Calculated properties

Within Meep, on r2SCAN, V7Si2N10 (P6_3/mmc, no. 194) is found to have a WGP ER (λ = 248 nm) of 39.7 dB and a transmittance of the wire-grid polariser at a wavelength of 248 nm of 43 %. Within r2SCAN+rVV10 shifted to the HSE06 gap, C14H14IN3O2 (P-1) is found to have an optical absorption edge at 1 μm⁻¹ (direct transitions only) of 4.37 eV, a theoretical excess of the optical onset over the energy gap of 0.08 eV, an optical absorption edge at 10 μm⁻¹ (direct transitions only) of 4.91 eV, a direct-transition absorption coefficient α(589 nm) of 0.00 per μm and an ideal solar cell efficiency η (thickness L = 0.5 μm, direct absorption) of 0.0 %. Cs2LiFe(CN)6 (Fm-3m, no. 225) was studied in r2SCAN meta-GGA, where its ρ equals 2.76 g/cm^3. K2CdSiSe4 (I-42m, no. 121) was studied in HSEsol, where its theoretical bandgap energy equals 1.78 eV. An As dopant on a Se site (As(Se)) in BiW2Se3SBr2Cl (P1, no. 1) was studied in r2SCAN+rVV10, against HSE06's band edges, where its depth ΔE of the deepest defect level from the closer of Ec and Ev equals 0.10 eV and its acceptor ionization energy equals 0.10 eV. The (110) surface of HfAgCuIn (F-43m, no. 216) (d_slab = 6.9 Å) was studied in HSE06 hybrid DFT (remark: doubtful: it includes the strain energy of another functional's geometry), where its E_surf equals 1.34 J/m2. SbAs2P (R3m, no. 160) was studied in r2SCAN+rVV10, where its partial DOS of Sb 5s states at EF per eV and Sb atom equals 0.022, its partial DOS of Sb 5p states at EF per eV and Sb atom equals 0.063, its partial DOS of As 4s states at EF per eV and As atom equals 0.017, its partial DOS of As 4p states at EF per eV and As atom equals 0.069 and its partial DOS of P 3p states at EF per eV and P atom equals 0.054. Within r2SCAN+rVV10, C3H10N10O2 (P-1) is found to have an E_f of -0.10 eV per atom.